First-principles data

Within MACE-MPA-0 (machine-learned potential), Ga₂V [P6₂22] is found to have a volume of the conventional unit cell of 135.4 Å³ and a number of formula units Z of 3.

Within revPBE, pyrochlore O₇Sn₂Ta₂ is found to have a cell volume V (Z = 8) of 1252 Å³.

Within DFT (PBEsol), C₃Ta₂Zr [P2₁/m] is found to have a unit cell volume of 137.5 Å³ and a number of formula units Z of 2.

Within DFT (PBEsol), tantalum tetratelluride [P4/mcc] is found to have a volume of the conventional unit cell of 287.4 Å³ and a number of atoms in the cell of 10.

ZnO [P42/mnm] was studied in SOGGA, where its cell volume V (Z = 4) equals 98.77 Å³.

Within DFT (r2SCAN), AsLaNi [P6̄m2] is found to have a cell volume of 185.0 Å³ and a number of atoms in the cell of 9.

Within vdW-DF-cx, MoReSe₄ [P6̄m2] is found to have a unit cell volume (6 atoms) of 119.8 Å³ and a volume per atom of 19.96 Å³.

A7 antimony was studied in DFT (PBEsol), where its unit-cell volume (hexagonal axes, 6 atoms) equals 179.2 Å³.

Within r2SCAN+rVV10, beryllium telluride [F4̄3m] is found to have a unit cell volume (8 atoms) of 180.5 Å³ and a volume per atom of 22.56 Å³.

Within hybrid DFT (HSE06), Fe₃GaO₆ [Pna2₁] is found to have a volume of the unit cell of 421.2 Å³ and a number of formula units Z of 4.

Within DFT (PBEsol), Al₈Ga₄La₂PdPt [I4/mmm] is found to have a unit cell volume of 594.6 Å³, a number of formula units Z of 2 and a volume per atom of 18.58 Å³.

Within DFT (r2SCAN), Pd6AlSn2 [P-62m] is found to have a conventional cell volume (Z = 1) of 146.2 Å³.